ZnMg5S2Te4 in Cm, #8 was studied in PET-OMat-S (machine-learned potential), where its cell volume (24 atoms) equals 708.2 Å³.
SrMg3 in Fm-3m, #225 was studied in MACE-MPA-0 (machine-learned potential), where its cell volume equals 450.9 Å³, its number of atoms in the cell equals 16 and its volume per atom equals 28.18 Å³.
Within PET-MAD-S 1.6 (machine-learned potential), Au3Mg5 in Cmmm, #65 is found to have a cell volume (Z = 2) of 294.0 Å³.
Within MACE-MPA-0 (machine-learned potential), SnSi5C6 in P3m1, #156 is found to have a cell volume of 137.3 Å³, a number of atoms in the cell of 12 and a volume per atom of 11.44 Å³.
Within DFT (r2SCAN), NbV3S8 in C2/m (remark: doubtful) is found to have a cell volume of 423.0 Å³, a number of formula units Z of 2 and a volume per atom of 17.62 Å³.
Zr2NiPt in Pmc21 was studied in DFT (r2SCAN), where its cell volume (Z = 2) equals 143.6 Å³.
Within PBE+rVV10L, cubic perovskite PbSnO3 in Pm-3m is found to have a cell volume of 69.39 Å³ and a number of atoms in the cell of 5.
Nb3Sb in Pm-3n was studied in MACE-MPA-0 (machine-learned potential), where its cell volume (8 atoms) equals 150.6 Å³.
Cs3O3N in I4cm, #108 was studied in DFT (r2SCAN), where its cell volume equals 733.0 Å³ and its number of atoms in the cell equals 28.
Within DFT-PBEsol, CuSc3P2Te2 in P-4m2 is found to have a cell volume of 198.3 Å³, a number of formula units Z of 1 and a volume per atom of 24.79 Å³.
Within DFT (r2SCAN), Ta3Zn3C in Fd-3m is found to have a cell volume of 1586 Å³ and a number of formula units Z of 16.
hR24-WB3 was studied in DFT (r2SCAN), where its cell volume (hexagonal axes) equals 219.4 Å³, its number of formula units Z equals 6 and its volume per atom equals 9.140 Å³.
Within r2SCAN+D4, WNa3O4Cl in P4/nmm, #129 is found to have a cell volume (Z = 2) of 292.7 Å³ and a volume per atom of 16.26 Å³.
GeSi3C3Sn in Pm, #6 was studied in PET-MAD-S 1.6 (machine-learned potential), where its cell volume equals 122.1 Å³ and its number of atoms in the cell equals 8.
Within DFT (LDA), ZnLa in Pm-3m, #221 is found to have a cell volume (Z = 1) of 48.18 Å³.
PbSiGe2 in C2/m was studied in DFT (LDA), where its cell volume equals 392.6 Å³, its number of formula units Z equals 4 and its volume per atom equals 24.54 Å³.